DFT results

crystal & space group & theory & cell volume [Å³] & number of formula units Z \\
\hline
AgNiP & Pnma & PET-OMat-S (machine-learned potential) & 168.8 & 4 \\